Simulation summary

SnSiGe8C2 [Cm] by GGA-PBEsol => unit cell volume 466.0 Å³, number of atoms in the cell 24
CaMgSi2O6 [C2/c] by r²SCAN => unit cell volume (Z = 4) 499.6 Å³
MgZnS2 [P-4m2] by r²SCAN+rVV10 => unit cell volume 83.56 Å³, number of formula units Z 1
NaLi2SF [P3m1] by r²SCAN+rVV10 => unit cell volume (5 atoms) 72.60 Å³
LuAlO3 [R3c] by GGA-PBE => unit cell volume (hexagonal axes, 30 atoms) 311.8 Å³
ZnHg2Cu3 [P-3m1] by HSE => unit cell volume (Z = 1) 92.36 Å³
Sn3GeO8 [C2/c] by r²SCAN => cell volume 534.7 Å³, number of formula units Z 4
Ga5N2PAs2 [R3m] by r²SCAN => unit cell volume (hexagonal axes) 523.4 Å³, number of atoms in the cell 30